With DFT-r2SCAN, we obtain for ErPt5 in P6/mmm a density of 17.68 g/cm³, an energy above competing phases of 41 meV/atom and a states at Fermi level of 0.66 per eV per atom. Calculations on V5GeSi2 in I4/mcm with DFT-r2SCAN yield a density of 6.01 g/cm³, an energy above competing phases of 33 meV/atom, a cohesive energy of 5.10 eV/atom and a states at Fermi level of 0.54 per eV per atom. Calculations on MnPtO4 in I41md with DFT-r2SCAN yield a density of 8.65 g/cm³, an energy above competing phases of 21 meV/atom and a cohesive energy of 4.65 eV/atom. With DFT-r2SCAN, we obtain for PtGeO3 in Pnma a density of 8.95 g/cm³, an energy above competing phases of 249 meV/atom and a cohesive energy of 4.66 eV/atom. With DFT-PBEsol, we obtain for Ta6RhTe in Cmcm a density of 14.58 g/cm³, an energy above competing phases of 150 meV/atom and a states at Fermi level of 0.88 per eV per atom. Calculations on ZrMnP2S in Cmmm with r²SCAN+rVV10 yield a density of 4.92 g/cm³, an energy above competing phases of 205 meV/atom, a cohesive energy of 4.86 eV/atom and a states at Fermi level of 0.28 per eV per atom. With DFT-r2SCAN, we obtain for ScCu4Zn8 in I4/mmm a density of 7.61 g/cm³, an energy above competing phases of -3 meV/atom, a cohesive energy of 2.61 eV/atom and a states at Fermi level of 0.40 per eV per atom. With r²SCAN+rVV10, we obtain for amorphous Si68Al21B11 oxide (remark: a learned potential made the glass) a density of 2.273 g/cm³, a Young's modulus of 64.195 GPa, a mean coordination of the cations of 3.915, a mean bond length of 1.629 Å and a formation energy of -2.943 eV/atom.